Calculated properties

crystal & space group & case & method & remark & result \\
\hline
GaNb4Te4Se4(11-23) & R3m & - & r2SCAN+rVV10 & may be polar & surface formation energy 0.62 J m⁻² \\
Sc3Te2S2 & C2/m & - & r²SCAN & - & first-neighbor distance r(Sc–S) 2.63 Å; first-neighbor distance r(Sc–Te) 2.86 Å \\
tetragonal SnO2(101) covered by hexagonal Cr2AlC(0001) & - & - & r2SCAN+rVV10 with HSE06 band edges & this method failed a lab check: a barrier's change between two metals on one substrate & φBn -0.20 eV; φBp 3.05 eV \\
MnZr4(PO4)6 & R-3 & temperature: 300 K & r2SCAN+U & - & frequency at which the normalised accumulated lattice thermal conductivity reaches 50% 51 1/cm; frequency at which the normalised accumulated lattice thermal conductivity reaches 90% 210 1/cm \\
Ti2Al & P63/mmc & - & GGA-PBEsol & - & formation energy -0.31 eV atom⁻¹ \\
Ca2ScGaO & P4/mmm & - & r²SCAN & - & EFG Vzz (O) 2.46 ×10²¹ V/m²; EFG asymmetry parameter η at the O site 0.00; magnitude of the O quadrupole coupling constant 1.52 MHz; maximum oxygen nuclear quadrupole resonance (NQR) frequency 0.457 MHz \\
MgCdTeSe & I212121 & mobile electrons & HSE06 + SOC & - & peak τ-scaled power factor σS²/τ at 300 K 1.7 ×10¹⁰ W/(m K² s); peak τ-scaled power factor σS²/τ at 600 K 4.6 ×10¹⁰ W/(m K² s); peak τ-scaled power factor σS²/τ at 900 K 8.2 ×10¹⁰ W/(m K² s) \\
Hf2Nb2Zn & I4/mmm & - & r²SCAN & - & λe-ph 0.87; percentage of the electron-phonon coupling constant λ from the three lowest branches 31 %; superconducting transition temperature 6.9 K; anisotropic superconducting transition temperature 7.6 K; Tc (McMillan) 7.2 K; superconducting transition temperature from the Allen–Dynes formula 7.6 K \\
Cs2IrCl5F & I4mm & - & r2SCAN+rVV10 & - & magnetic moment at the Ir site 0.47 μ_B; magnetic moment at the F site 0.07 μ_B \\
ScNbIn & I4mm & - & HSE & - & lowest ω_opt(Γ) (< 0 if imaginary) 156.2 1/cm \\
Hf5CN4 & I4/m & - & HSE & - & calculated VBM–CBM gap 0.00 eV \\
Sc2PdZn & P4/mmm & - & r²SCAN & metallic, and in good metals electrons carry most of the heat & Pugh's ductility index (B/G) 2.25; speed of sound (longitudinal) 5.17 km/s; shear sound velocity 2.73 km/s; average elastic wave velocity vm 3.05 km/s; Debye temperature θD 346 K; minimum lattice thermal conductivity κ_min 0.86 W/m·K \\
β-Al1.25In0.5Ga0.25O3/β-Al1.5In0.25Ga0.25O3 interface on β-Ga2O3(−201) & - & - & a dielectric-dependent hybrid + SOC & this method failed a lab check: barrier for holes & hole barrier from β-Al1.25In0.5Ga0.25O3 into β-Al1.5In0.25Ga0.25O3 0.286 eV \\
Hf4VFe5 & P4/mmm & - & r2SCAN + SOC & - & spin-only saturation magnetization μ₀M_s 0.19 T \\
MgMoN2 & P63/mmc & - & r²SCAN & without LO-TO splitting & highest-frequency Γ mode without LO–TO splitting 793 1/cm \\
TiSiTe3 & R-3 & - & r2SCAN+rVV10 & - & Bader volume averaged over Ti sites 12.3 Å3; Bader volume averaged over Si sites 16.1 Å3; Bader volume averaged over Te sites 38.3 Å3 \\